Calculated properties

formula, symmetry, method, conventional cell volume (hexagonal axes) [Å³], number of atoms in the cell
Lu₉Zr₁₀N₂₀, R3̄m, r2SCAN meta-GGA, 1481, 117